Co4Al4SiGe3 (I4mm) by SevenNet-l3i5 (machine-learned potential) → unit-cell volume (24 atoms) 339.1 Å³
NaCaMo2O6 (Pmc21) by r2SCAN → conventional cell volume 230.4 Å³, number of formula units Z 2
CaAl2O4 (P21/c) by r2SCAN → volume of the unit cell 698.9 Å³, number of formula units Z 8, volume per atom 12.48 Å³
LiZn (Pm-3m) by PET-OMat-S (machine-learned potential) → cell volume 29.39 Å³, number of atoms in the cell 2
Mn2FeCo (P4/mmm) by revPBE → unit-cell volume (Z = 1) 47.08 Å³, volume per atom 11.77 Å³
MgCdCu4O6 (Pmm2) by PBEsol → volume of the conventional unit cell 128.6 Å³, number of atoms in the cell 12
LiCa2BiSe4 (P2/m) by r2SCAN+rVV10 → conventional cell volume (Z = 1) 200.4 Å³
ZrSnCl6 (R-3) by r2SCAN+rVV10 → unit cell volume (hexagonal axes) 646.8 Å³, number of atoms in the cell 24
La5B2O2N4 (C2/m) by r2SCAN → volume of the unit cell 395.7 Å³, number of atoms in the cell 26, volume per atom 15.22 Å³
rock-salt LaN by LDA → unit-cell volume (8 atoms) 143.9 Å³, volume per atom 17.99 Å³
PbCoF4 (I41/a) by r2SCAN+U → conventional cell volume (24 atoms) 357.1 Å³
MgHf3N4 (Pm-3m) by r2SCAN → unit cell volume 90.24 Å³, number of formula units Z 1
In2Ga2AlP5 (I-4m2) by PBEsol → unit cell volume (20 atoms) 443.4 Å³
Th3Re5Si5 (Amm2) by r2SCAN → cell volume (Z = 2) 488.5 Å³, volume per atom 18.79 Å³
NiAs-type MgTe (P63/mmc) by PBEsol → cell volume 103.1 Å³, number of formula units Z 2
Ta2Mo3 (I4/mmm) by EAM (force field) → unit cell volume (10 atoms) 164.7 Å³
Nb2AuC (R-3m) by r2SCAN-L → unit cell volume (hexagonal axes) 182.0 Å³, number of formula units Z 3
CdZn2Se2Te (P3m1) by Stillinger-Weber (force field) → volume of the unit cell 156.9 Å³, number of formula units Z 1
Ta3VC4 (I4/mmm) by r2SCAN → unit-cell volume (16 atoms) 172.0 Å³
cubic perovskite CsCdBr3 (Pm-3m) by MS2 → unit-cell volume (Z = 1) 170.3 Å³
BaYAgTe3 (Cmcm) by PET-OMat-S (machine-learned potential) → unit-cell volume (24 atoms) 793.8 Å³, volume per atom 33.07 Å³
Ti2Mn2Rh2AlGe (P-4m2) by r2SCAN → unit-cell volume 105.8 Å³, number of formula units Z 1
Ca2Pt (Fd-3m) by r2SCAN+rVV10 → volume of the conventional unit cell (Z = 16) 1514 Å³
Sc2Se3 (R-3m) by r2SCAN+rVV10 → unit cell volume (hexagonal axes) 362.1 Å³, number of formula units Z 3
Hg5S2Se2Te (Imm2) by PET-OMat-S (machine-learned potential) → unit cell volume 607.9 Å³, number of atoms in the cell 20
Ag2Au4Zn9 (P-3m1) by r2SCAN → unit cell volume (15 atoms) 235.3 Å³
Mo6IrCu (P4/mmm) by r2SCAN → unit cell volume (Z = 1) 119.2 Å³
MgCdZnTe3 (R3m) by TPSS → unit cell volume (hexagonal axes) 595.1 Å³, number of formula units Z 3
Ca2AlBiO6 (I4/m) by OFR2 → unit-cell volume 235.5 Å³, number of formula units Z 2
sillenite Bi12SiO20 by MS2 → volume of the conventional unit cell 1025 Å³, number of atoms in the cell 66, volume per atom 15.53 Å³
Ta9In3N4 (P63/mcm) by r2SCAN → conventional cell volume (Z = 4) 980.5 Å³
Li7NpO6 (R3) by r2SCAN → unit-cell volume (hexagonal axes, Z = 3) 422.9 Å³, volume per atom 10.07 Å³